VBe12 [I4/mmm, no. 139] | DFT-r2SCAN (remark: other calculations of this phase find no net moment) | magnetic moment 0.64 μB/formula unit
Rh4LaO8 [C2/m, no. 12] | DFT-r2SCAN | magnetic moment 1.00 μB/formula unit
Ge3N4 [P-6] | DFT-r2SCAN | magnetic moment 0.00 μB/formula unit
RuMnLaO6 [P312, no. 149] | r2SCAN+U | magnetic moment 0.00 μB/formula unit
YbNaS2 [R-3m, no. 166] | PBE0 (remark: in its own antiferromagnetic order) | magnetic moment 0.00 μB/formula unit
Cr2NiS4 [C2/m, no. 12] | DFT-r2SCAN | magnetic moment 0.00 μB/formula unit
Zr2Mn2CSi2 [I4/mmm, no. 139] | PBEsol+SOC (remark: another spin order may be lower) | magnetic moment 1.82 μB/formula unit
PdPtFe2 [Pmmm, no. 47] | DFT (LDA) (remark: another spin order may be lower) | magnetic moment 6.32 μB/formula unit
NiCo2Mn [P4/mmm, no. 123] | optB88-vdW (remark: another spin order may be lower) | magnetic moment 3.80 μB/formula unit
Al4CoCe [Pmma, no. 51] | DFT-r2SCAN | magnetic moment 1.09 μB/formula unit
TaIn2O5 [P2/c, no. 13] | DFT-r2SCAN | magnetic moment 0.00 μB/formula unit
TiReS3Se [P3m1] | r2SCAN+D3(BJ)+SOC (remark: another spin order may be lower) | magnetic moment 0.70 μB/formula unit
AuP2 [P21/c] | DFT-r2SCAN | magnetic moment 0.00 μB/formula unit
MgH5S3O11F3 [P1, no. 1] | r2SCAN+rVV10 | magnetic moment 0.00 μB/formula unit
Pt4Ni4Fe [I4/mmm, no. 139] | DFT-r2SCAN | magnetic moment 8.10 μB/formula unit
Pd4Ta3 [P4/mmm, no. 123] | DFT-r2SCAN | magnetic moment 0.00 μB/formula unit